DFT results

Formula, Space group, Case, Functional, Remark, Result
cassiterite (SnO2), -, "N_{O} center, in the growth that favours it most", r²SCAN with HSE06 band edges, further charges may be stable, formation energy at the VBM for charge state 0 2.72 eV; formation energy at the VBM for charge state -1 5.28 eV
half-Heusler CoHfSb, -, "Sn_{Sb} center, in the growth that favours it most", r²SCAN with HSE06 band edges, -, formation energy at the VBM for charge state 0 0.42 eV; formation energy at the VBM for charge state -1 0.45 eV
Ba6Sc2Al4O15, P2/c, "Al on Sc's site, in the growth that favours it most", r²SCAN with HSE06 band edges, further charges may be stable, formation energy at the VBM for charge state -1 5.91 eV; formation energy at the VBM for charge state -2 10.92 eV
ordered Ga0.25Al0.75N, Pmn21, "N_{Al} center, site 2a at 0 0.83 0.5, in the growth that favours it most", r²SCAN with HSE06 band edges, -, formation energy at the VBM for charge state +2 5.58 eV; formation energy at the VBM for charge state +1 6.76 eV; formation energy at the VBM for charge state 0 9.14 eV; formation energy at the VBM for charge state -1 11.77 eV; formation energy at the VBM for charge state -3 19.51 eV; formation energy at the VBM for charge state -4 24.41 eV
Ga5Y3O12 garnet, -, "Zr_{Y} center, in the growth that favours it most", r²SCAN with HSE06 band edges, further charges may be stable, formation energy at the VBM for charge state +1 -3.08 eV; formation energy at the VBM for charge state 0 1.40 eV
Sn2TeSe6, C2/m, "Fe_{Sn} center, in the growth that favours it most", r²SCAN+rVV10 with HSE06 band edges, further charges may be stable, formation energy at the VBM for charge state +1 0.85 eV; formation energy at the VBM for charge state 0 0.69 eV; formation energy at the VBM for charge state -1 0.99 eV; formation energy at the VBM for charge state -2 1.69 eV
CdAg2SiSe2S2, C2, "Sr_{Ag} center, in the growth that favours it most", r²SCAN with HSE06 band edges, -, formation energy at the VBM for charge state +1 0.67 eV; formation energy at the VBM for charge state 0 2.36 eV
MgCsH3, R-3m, "Al_{Mg} center, site 3b at 0 0 0.5, in equilibrium with the phases into which the crystal would decompose", r²SCAN with HSE06 band edges, further charges may be stable, formation energy at the VBM for charge state +1 -2.31 eV
AsS2, P21, "H_{i} center, in the growth that favours it most", r²SCAN+rVV10 with HSE06 band edges, further charges may be stable, formation energy at the VBM for charge state +1 0.16 eV; formation energy at the VBM for charge state 0 1.53 eV; formation energy at the VBM for charge state -1 2.86 eV
Ga2SiSe, I-42d, "Se_{i} center, in the growth that favours it most", r²SCAN with HSE06 band edges, further charges may be stable, formation energy at the VBM for charge state 0 2.92 eV; formation energy at the VBM for charge state -1 4.57 eV; formation energy at the VBM for charge state -2 5.95 eV
Ag2P3, C2/m, "As_{P} center, site 4i at 0.32 0 0.03, in the growth that favours it most", r²SCAN with HSE06 band edges, -, formation energy at the VBM for charge state 0 0.10 eV
Ruddlesden–Popper Sr3Ti2O7, I4/mmm, "Li on Sr's site, site 4e at 0 0 0.18, in the growth that favours it most", r²SCAN with HSE06 band edges, further charges may be stable, formation energy at the VBM for charge state +2 0.20 eV; formation energy at the VBM for charge state +1 1.17 eV; formation energy at the VBM for charge state -1 2.98 eV